1. orthorhombic ordered TiGe0.25Si1.75 in I2_12_12_1: r²SCAN unscreened plasma frequency ωp from the r²SCAN functional 4.84 eV, 300 K resistivity of 8-nm-wide square nanowires calculated with the r²SCAN functional 26.3 micro-ohm cm, phonon contribution to the resistivity at 77 K (Ziman formula, r2SCAN meta-GGA) 1.04 micro-ohm cm, Drude momentum relaxation time at T = 300 K calculated with r²SCAN 14.9 fs, phonon-limited TCR at 300 K 0.416 % per K, ρ_max/ρ_min over crystal directions in r2SCAN 1.11
2. tetragonal CePd5Ag2 in I4/mmm: the bands' velocities (r2SCAN, with PBEsol's spin-orbit correction) unscreened plasma frequency ωp from the r²SCAN functional 1.85 eV